compound  space group  case  theory  result
ScAgAuGa  F-43m  -  r2SCAN meta-GGA  bare Drude plasma energy 5.00 eV; lowest plasmon excitation energy 12.53 eV; plasmonic figure of merit −ε′/ε″ at 633 nm 0.81; absorptance averaged over the solar spectrum in the opaque limit 39 %; light transmittance τ<sub>v</sub> of a 10 nm layer 29 %; average imaginary part of the interband relative permittivity (800–2500 nm) 27
Ta<sub>3</sub>B<sub>2</sub> (100) (P4/mbm) on top of PdSb<sub>2</sub> (110) (Pa-3)  -  -  r2SCAN+rVV10  work of separation (WoS) 3.40 J m⁻²; minimum interfacial distance 2.18 Å; junction contact potential -0.975 eV
Ta<sub>2</sub>O<sub>5</sub> (ditantalum pentoxide)  Cm  holes  HSE06 with spin–orbit coupling  S (900 K, doping 1e+18 cm⁻³) 836 μV K⁻¹; S (900 K, doping 1e+19 cm⁻³) 637 μV K⁻¹; S (900 K, doping 1e+20 cm⁻³) 439 μV K⁻¹; S (900 K, doping 1e+21 cm⁻³) 244 μV K⁻¹
MnHfSb<sub>2</sub>O<sub>8</sub>  Cmmm  -  r2SCAN+U  phonon cut-off frequency ν<sub>max</sub> 832 cm⁻¹; maximum ω<sub>LO</sub>(Γ) 802 cm⁻¹; phonon band center 373 cm⁻¹; first-moment Debye temperature 715 K; largest phonon DOS gap 0 cm⁻¹; vibrational energy at 0 K 69.3 meV per atom